DFT results

Sn5Nb16C12 (P-6m2)
functional: r2SCAN+rVV10
total magnetic moment per formula unit: 0.00 μB

RbTlSb2Te4 (P2/m)
functional: r2SCAN+rVV10
total magnetic moment per formula unit: 0.00 μB

CuPt-ordered GaInP2 (R3m)
functional: r2SCAN+rVV10
total magnetic moment per formula unit: 0.00 μB

In2O5C (Pbam)
functional: r2SCAN
total magnetic moment per formula unit: 0.00 μB

FeAl3Co4 (Im-3m)
functional: LDA
total magnetic moment per formula unit: 4.99 μB

Zr3BiN (Cmcm)
functional: r2SCAN
total magnetic moment per formula unit: 0.00 μB

cubic FeBiO3
functional: PBEsol
remark: another spin order may be lower
total magnetic moment per formula unit: 2.7 μB

Pb(PF6)2 (P-4m2)
functional: r2SCAN+rVV10
total magnetic moment per formula unit: 0.00 μB

LaNb2O6 (Pmma)
functional: r2SCANh
total magnetic moment per formula unit: 0.50 μB

Al3Ir2Fe (P4/mmm)
functional: PBEsol
total magnetic moment per formula unit: 0.13 μB

Ni4Nb4Si7 (I4/mmm)
functional: r2SCAN
total magnetic moment per formula unit: 0.00 μB

Fe2BiLaO6 (R32)
functional: PBEsol
remark: another spin order may be lower
total magnetic moment per formula unit: 6.14 μB